First-principles data

| compound | symmetry | case | theory | ΔH_fus at 1150 K (AIMD) [kJ/mol] | DFT-MD volume difference at 1150 K (melt minus crystal, relative to the crystal) [%] | AIMD melt density at 1150 K [g cm⁻³] | average diffusion constant of atoms in the liquid at T = 1150 K by ab initio MD [10⁻⁵ cm²/s] | N(EF) (liquid, 1150 K, AIMD) [per eV and atom] | DFT-MD volume of the crystalline solid at 1150 K [Å³ per atom] |
|---|---|---|---|---|---|---|---|---|---|
| SrPd2In | Pnma | temperature: 1150, phases: both | r2SCAN | 56.4 | 3.7 | 6.92 | 0.9 | 0.43 | 24.03 |